BaMgMo2O8 (P-3m1, no. 164) | r2SCAN meta-GGA | energy spacing of the two uppermost valence bands: 0.17 eV
Bi2CuVO7 (P-1) | r2SCAN meta-GGA | energy spacing of the two uppermost valence bands: 0.17 eV
C26H34N4 (P-1) | r²SCAN+rVV10 | energy spacing of the two uppermost valence bands: 0.15 eV
Zn2InO2(PO4) (C2/c, no. 15) | r2SCAN meta-GGA | energy spacing of the two uppermost valence bands: 0.00 eV
Na9ScMo6O24 (R-3, no. 148) | r2SCAN meta-GGA | energy spacing of the two uppermost valence bands: 0.00 eV
K2CdSeS (P21/m) | r²SCAN+rVV10 | energy spacing of the two uppermost valence bands: 0.00 eV
NiAs-type MgSe (P63/mmc) | r2SCAN meta-GGA | energy spacing of the two uppermost valence bands: 0.00 eV
ordered Sb2Se2.625S0.375 (P-1, no. 2) | r²SCAN+rVV10 | energy spacing of the two uppermost valence bands: 0.02 eV